Compound, Space group, System, Method, Result, measured
IrSc2BiO8, Cmmm, temp. 300 K, r²SCAN, phonon frequency at 50% of cumulative κ_lat (grain size 100 nm) 104 cm-1; phonon frequency at 90% of cumulative κ_lat (grain size 100 nm) 254 cm-1, -
La5Cu2Zn5, C2/m, -, r²SCAN, E_form -0.24 eV per atom, -
Ga2In2P3Sb, Amm2, -, HSE, incompressibility 67 GPa, -
MnTi2Ge2, P4/mbm, -, r²SCAN, ratio of absorption cross-section to particle volume for a small sphere suspended in water at wavelengths of 400 to 700 nm 15 μm²/μm³; ratio of absorption cross-section to particle volume for a small sphere suspended in water at wavelengths of 700 to 1350 nm 5.2 μm²/μm³, -
Cs8HBr4Cl3, R-3m, -, HSE, calculated SOC-corrected band gap 4.10 eV, -
BaCuZn2, R-3m, -, r²SCAN, ratio of absorption cross-section to particle volume for a small sphere suspended in water at wavelengths of 400 to 700 nm 34 μm²/μm³; ratio of absorption cross-section to particle volume for a small sphere suspended in water at wavelengths of 700 to 1350 nm 5.6 μm²/μm³, -
CrB-type CaSi, Cmcm, "ε = -3% along [100], all other strain components zero", r²SCAN, lowest zone-center optical phonon frequency (negative if imaginary) 164.2 cm-1; λep 0.238; electronic mean free path at T = 300 K 10.46 nm, -
Ra3Si4P6, P21/m, -, r2SCAN+rVV10, calculated band gap Eg 0.80 eV, -
NbCu2AgSe4, P-42m, electron carriers, r2SCAN + spin-orbit coupling, peak relaxation-time-normalized power factor at 300 K 10 ×10¹⁰ W/(m K² s); peak relaxation-time-normalized power factor at 600 K 23 ×10¹⁰ W/(m K² s); peak relaxation-time-normalized power factor at 900 K 31 ×10¹⁰ W/(m K² s), -
delafossite AgInO2, R-3m, "Sb substituting for In, 1 in 7", DD-RSH-CAM, calculated maximum gap around the Fermi energy 1.265 eV; calculated occupied-unoccupied gap 1.265 eV, undoped AgInO2 (R-3m): band gap 2.0 eV
AuPO4, I-4, -, r²SCAN, E(VB) − E(VB−1) 0.00 eV, -
KFeCr2O9, P21/m, -, r2SCAN + spin-orbit coupling, spin magnetization 0.30 T, -
SnTe, R-3m, -0.75% biaxial strain in the (0001) plane, r2SCAN+rVV10, lowest zone-center optical phonon frequency (negative if imaginary) 52.30 cm-1, -
SnNi8Sc3, Cm, -, SCAN+rVV10, density of states N(E) averaged over approximately EF ± 0.4 eV 0.828 states/eV per atom, -
La2MnIr3P4, P-4m2, -, r²SCAN, density of states at the Fermi level with spin-orbit coupling 0.33 per eV per atom; cohesive energy per atom with spin-orbit coupling (SOC) 5.48 eV per atom, -
Nb6Ta5Ti, Immm, -, r²SCAN, P(EF) -1 %, -